crystal	space group	functional	result
Cs2CuInCl6	Imm2	r²SCAN+rVV10	unit cell volume (20 atoms) 542.4 Å³
CuPt-ordered InGaSb₂	-	CHGNet 0.3.0 (machine-learned potential)	unit cell volume (hexagonal axes, 12 atoms) 397.5 Å³
orthorhombic TiTaO₄ (titanium tantalum oxide)	Pnc2	DFT (PBEsol)	unit cell volume 131.9 Å³; number of atoms in the cell 12
monoclinic Nb₆Si₄H	Pm	DFT (r2SCAN)	unit cell volume (11 atoms) 160.6 Å³
monoclinic TiAlTa₂O₈ (titanium aluminum tantalum oxide)	P2	MACE-MPA-0 (machine-learned potential)	unit cell volume 129.3 Å³; number of formula units Z 1
orthorhombic Pd₂S₃ (palladium sulfide)	Pmmn	r²SCAN+rVV10	unit cell volume 212.1 Å³; number of formula units Z 2
tetragonal PbHgSSe	P4/mmm	DFT (PBEsol)	unit cell volume (Z = 1) 97.40 Å³
GeSnO3	Pm-3m	DFT (r2SCAN)	unit cell volume 64.75 Å³; number of formula units Z 1; volume per atom 12.95 Å³
tetragonal NaLiAu₂Se₂ (sodium lithium gold selenide)	P4mm	DFT-LDA	unit cell volume 114.2 Å³; number of formula units Z 1; volume per atom 19.03 Å³
orthorhombic Bi₄Ti₃O₁₂	Aea2	r²SCAN+rVV10	unit cell volume (Z = 4) 961.4 Å³
rhombohedral Ga₄C₃ (gallium carbide)	R-3m	hybrid DFT (HSE06)	unit cell volume (hexagonal axes) 258.8 Å³; number of atoms in the cell 21
CsSbO2	C2/c	B3PW91	unit cell volume (16 atoms) 403.9 Å³
orthorhombic Pb₃SO₆	Cmcm	r²SCAN+rVV10	unit cell volume (40 atoms) 690.8 Å³; volume per atom 17.27 Å³
tetragonal Zr₂Zn₂Ag₂InAl	P-4m2	DFT (PBEsol)	unit cell volume 140.8 Å³; number of formula units Z 1
orthorhombic Fe-Ir-Pt-Ni compound Fe₂IrPt₃Ni₂	Pmmm	DFT (PBEsol)	unit cell volume 104.9 Å³; number of formula units Z 1
Tm₂MgSe₄ spinel	-	r²SCAN+rVV10	unit cell volume (56 atoms) 1504 Å³; volume per atom 26.85 Å³